DFT results

Task: estimate the r2SCAN + SOC result for mobile holes (h⁺) in orthorhombic Zn(AsF6)F (#74).
Answer: Seebeck coefficient α for a doping density of 1e+18/cm³ at 300 K 640 μV/K, Seebeck coefficient α for a doping density of 1e+19/cm³ at 300 K 442 μV/K, Seebeck coefficient α for a doping density of 1e+20/cm³ at 300 K 251 μV/K and Seebeck coefficient α for a doping density of 1e+21/cm³ at 300 K 96 μV/K

Task: estimate the HSE06 + SOC result for electrons in CuPtRhS4 (Imma).
Answer: Seebeck coefficient α for a doping density of 1e+18/cm³ at 300 K -527 μV/K, Seebeck coefficient α for a doping density of 1e+19/cm³ at 300 K -331 μV/K, Seebeck coefficient α for a doping density of 1e+20/cm³ at 300 K -153 μV/K and Seebeck coefficient α for a doping density of 1e+21/cm³ at 300 K -46 μV/K

Q: What does HSE06 + SOC give for holes in Mg2TeO5 (C2/c)?
A: The Seebeck coefficient α for a doping density of 1e+18/cm³ at 300 K is 710 μV/K, the Seebeck coefficient α for a doping density of 1e+19/cm³ at 300 K is 512 μV/K, the Seebeck coefficient α for a doping density of 1e+20/cm³ at 300 K is 314 μV/K and the Seebeck coefficient α for a doping density of 1e+21/cm³ at 300 K is 124 μV/K.

Task: estimate the HSE06 + SOC result for electrons in BaSrAg2As2 (P-3m1).
Answer: Seebeck coefficient α for a doping density of 1e+18/cm³ at 300 K -259 μV/K, Seebeck coefficient α for a doping density of 1e+19/cm³ at 300 K -192 μV/K, Seebeck coefficient α for a doping density of 1e+20/cm³ at 300 K -159 μV/K and Seebeck coefficient α for a doping density of 1e+21/cm³ at 300 K -49 μV/K

Task: estimate the r2SCAN + SOC result for mobile holes (h⁺) in monoclinic BiInAl2S6 (#15).
Answer: Seebeck coefficient α for a doping density of 1e+18/cm³ at 300 K 520 μV/K, Seebeck coefficient α for a doping density of 1e+19/cm³ at 300 K 323 μV/K, Seebeck coefficient α for a doping density of 1e+20/cm³ at 300 K 144 μV/K and Seebeck coefficient α for a doping density of 1e+21/cm³ at 300 K 37 μV/K

Q: What does r2SCAN + SOC give for electron transport in triclinic BaMgZn2F8 (#2)?
A: The Seebeck coefficient α for a doping density of 1e+18/cm³ at 300 K is -418 μV/K, the Seebeck coefficient α for a doping density of 1e+19/cm³ at 300 K is -226 μV/K and the Seebeck coefficient α for a doping density of 1e+20/cm³ at 300 K is -75 μV/K.

Task: estimate the HSE06 + SOC result for electron transport in cubic stannic sulfide (#227).
Answer: Seebeck coefficient α for a doping density of 1e+18/cm³ at 300 K -484 μV/K, Seebeck coefficient α for a doping density of 1e+19/cm³ at 300 K -289 μV/K, Seebeck coefficient α for a doping density of 1e+20/cm³ at 300 K -116 μV/K and Seebeck coefficient α for a doping density of 1e+21/cm³ at 300 K -28 μV/K

Q: What does HSE06 + SOC give for electron transport in monoclinic CaZnTi2O6 (#15)?
A: The Seebeck coefficient α for a doping density of 1e+18/cm³ at 300 K is -737 μV/K, the Seebeck coefficient α for a doping density of 1e+19/cm³ at 300 K is -539 μV/K, the Seebeck coefficient α for a doping density of 1e+20/cm³ at 300 K is -341 μV/K and the Seebeck coefficient α for a doping density of 1e+21/cm³ at 300 K is -147 μV/K.

Task: estimate the r2SCAN + SOC result for electron transport in titanium aluminium carbide 312 MAX phase (remark: The undoped crystal's own electrons and holes change the coefficient by 10 μV/K or more up to 10²¹ per cm³ at 300 K, up to 10²¹ at 600 K and up to 10²¹ at 900 K, and the second set's often at heavier doping and lower temperature too. Those values, of which some even have their sign reversed, hang on the overlap, and on giving electrons and holes the same relaxation time. r2SCAN can close a real gap. HSE06 gives these bands no gap).
Answer: Seebeck coefficient α for a doping density of 1e+18/cm³ at 300 K 12 μV/K, Seebeck coefficient α for a doping density of 1e+19/cm³ at 300 K 12 μV/K and Seebeck coefficient α for a doping density of 1e+20/cm³ at 300 K 12 μV/K

Q: What does r2SCAN + SOC give for mobile holes (h⁺) in monoclinic CaB2S3O13 (#11) (remark: The holes are so heavy that they may hop rather than move in bands, which the calculation assumes)?
A: The Seebeck coefficient α for a doping density of 1e+18/cm³ at 300 K is 748 μV/K, the Seebeck coefficient α for a doping density of 1e+19/cm³ at 300 K is 550 μV/K, the Seebeck coefficient α for a doping density of 1e+20/cm³ at 300 K is 352 μV/K and the Seebeck coefficient α for a doping density of 1e+21/cm³ at 300 K is 157 μV/K.

Task: estimate the r2SCAN + SOC result for mobile holes (h⁺) in rhombohedral Li8PtO6 (#148) (remark: The holes are so heavy that they may hop rather than move in bands, which the calculation assumes).
Answer: Seebeck coefficient α for a doping density of 1e+18/cm³ at 300 K 794 μV/K, Seebeck coefficient α for a doping density of 1e+19/cm³ at 300 K 596 μV/K, Seebeck coefficient α for a doping density of 1e+20/cm³ at 300 K 397 μV/K and Seebeck coefficient α for a doping density of 1e+21/cm³ at 300 K 199 μV/K

Q: What does HSE06 + SOC give for mobile holes (h⁺) in monoclinic SrSnV2O8 (#15)?
A: The Seebeck coefficient α for a doping density of 1e+18/cm³ at 300 K is 698 μV/K, the Seebeck coefficient α for a doping density of 1e+19/cm³ at 300 K is 500 μV/K, the Seebeck coefficient α for a doping density of 1e+20/cm³ at 300 K is 304 μV/K and the Seebeck coefficient α for a doping density of 1e+21/cm³ at 300 K is 125 μV/K.

Q: What does HSE06 + SOC give for mobile holes (h⁺) in monoclinic calcium pentahydridoaluminate (#14)?
A: The Seebeck coefficient α for a doping density of 1e+18/cm³ at 300 K is 472 μV/K, the Seebeck coefficient α for a doping density of 1e+19/cm³ at 300 K is 276 μV/K, the Seebeck coefficient α for a doping density of 1e+20/cm³ at 300 K is 108 μV/K and the Seebeck coefficient α for a doping density of 1e+21/cm³ at 300 K is 52 μV/K.

Q: What does r2SCAN + SOC give for holes in C4H7N8NaO3 (P-1) (remark: The holes are so heavy that they may hop rather than move in bands, which the calculation assumes)?
A: The Seebeck coefficient α for a doping density of 1e+18/cm³ at 300 K is 716 μV/K, the Seebeck coefficient α for a doping density of 1e+19/cm³ at 300 K is 517 μV/K, the Seebeck coefficient α for a doping density of 1e+20/cm³ at 300 K is 319 μV/K and the Seebeck coefficient α for a doping density of 1e+21/cm³ at 300 K is 121 μV/K.

Q: What does r2SCAN + SOC give for electrons in CdBeTe2 (Pmn21)?
A: The Seebeck coefficient α for a doping density of 1e+18/cm³ at 300 K is -410 μV/K, the Seebeck coefficient α for a doping density of 1e+19/cm³ at 300 K is -219 μV/K, the Seebeck coefficient α for a doping density of 1e+20/cm³ at 300 K is -77 μV/K and the Seebeck coefficient α for a doping density of 1e+21/cm³ at 300 K is -41 μV/K.

Task: estimate the r2SCAN + SOC result for electrons in InSnSe3 (P-1) (remark: The undoped crystal's own electrons and holes change the coefficient by 10 μV/K or more up to 10²¹ per cm³ at 300 K, up to 10²¹ at 600 K and up to 10²¹ at 900 K, and the second set's often at heavier doping and lower temperature too. Those values, of which some even have their sign reversed, hang on the overlap, and on giving electrons and holes the same relaxation time. r2SCAN can close a real gap. HSE06 gives these bands no gap).
Answer: Seebeck coefficient α for a doping density of 1e+18/cm³ at 300 K 0 μV/K, Seebeck coefficient α for a doping density of 1e+19/cm³ at 300 K 1 μV/K, Seebeck coefficient α for a doping density of 1e+20/cm³ at 300 K 1 μV/K and Seebeck coefficient α for a doping density of 1e+21/cm³ at 300 K 5 μV/K

Q: What does HSE06 + SOC give for electron transport in triclinic Ag6SeSF2 (#1)?
A: The Seebeck coefficient α for a doping density of 1e+18/cm³ at 300 K is -383 μV/K, the Seebeck coefficient α for a doping density of 1e+19/cm³ at 300 K is -194 μV/K and the Seebeck coefficient α for a doping density of 1e+20/cm³ at 300 K is -61 μV/K.

Task: estimate the r2SCAN + SOC result for mobile holes (h⁺) in monoclinic dicalcium diborate (#14).
Answer: Seebeck coefficient α for a doping density of 1e+18/cm³ at 300 K 714 μV/K, Seebeck coefficient α for a doping density of 1e+19/cm³ at 300 K 516 μV/K, Seebeck coefficient α for a doping density of 1e+20/cm³ at 300 K 318 μV/K and Seebeck coefficient α for a doping density of 1e+21/cm³ at 300 K 120 μV/K

Task: estimate the r2SCAN + SOC result for electron transport in orthorhombic Li2VO2(PO4) (#33) (remark: The electrons are so heavy that they may hop rather than move in bands, which the calculation assumes).
Answer: Seebeck coefficient α for a doping density of 1e+18/cm³ at 300 K -753 μV/K, Seebeck coefficient α for a doping density of 1e+19/cm³ at 300 K -554 μV/K, Seebeck coefficient α for a doping density of 1e+20/cm³ at 300 K -356 μV/K and Seebeck coefficient α for a doping density of 1e+21/cm³ at 300 K -158 μV/K

Task: estimate the HSE06 + SOC result for electron transport in delafossite copper aluminum dioxide (#166).
Answer: Seebeck coefficient α for a doping density of 1e+18/cm³ at 300 K -465 μV/K, Seebeck coefficient α for a doping density of 1e+19/cm³ at 300 K -270 μV/K, Seebeck coefficient α for a doping density of 1e+20/cm³ at 300 K -106 μV/K and Seebeck coefficient α for a doping density of 1e+21/cm³ at 300 K -62 μV/K

Q: What does r2SCAN + SOC give for mobile holes (h⁺) in monoclinic CdZn2Te3 (#9)?
A: The Seebeck coefficient α for a doping density of 1e+18/cm³ at 300 K is 462 μV/K, the Seebeck coefficient α for a doping density of 1e+19/cm³ at 300 K is 268 μV/K, the Seebeck coefficient α for a doping density of 1e+20/cm³ at 300 K is 103 μV/K and the Seebeck coefficient α for a doping density of 1e+21/cm³ at 300 K is 30 μV/K.

Task: estimate the HSE06 + SOC result for electron transport in monoclinic Sr3P14 (#14).
Answer: Seebeck coefficient α for a doping density of 1e+18/cm³ at 300 K -629 μV/K, Seebeck coefficient α for a doping density of 1e+19/cm³ at 300 K -431 μV/K, Seebeck coefficient α for a doping density of 1e+20/cm³ at 300 K -236 μV/K and Seebeck coefficient α for a doping density of 1e+21/cm³ at 300 K -71 μV/K

Q: What does HSE give for electron transport in tetragonal ErB2C2 (#127)?
A: The Seebeck coefficient α for a doping density of 1e+18/cm³ at 300 K is -5 μV/K, the Seebeck coefficient α for a doping density of 1e+19/cm³ at 300 K is -5 μV/K, the Seebeck coefficient α for a doping density of 1e+20/cm³ at 300 K is -5 μV/K and the Seebeck coefficient α for a doping density of 1e+21/cm³ at 300 K is -4 μV/K.

Q: What does HSE06 + SOC give for electron transport in rhombohedral As2Se2S (#160)?
A: The Seebeck coefficient α for a doping density of 1e+18/cm³ at 300 K is -377 μV/K, the Seebeck coefficient α for a doping density of 1e+19/cm³ at 300 K is -207 μV/K, the Seebeck coefficient α for a doping density of 1e+20/cm³ at 300 K is -108 μV/K and the Seebeck coefficient α for a doping density of 1e+21/cm³ at 300 K is -64 μV/K.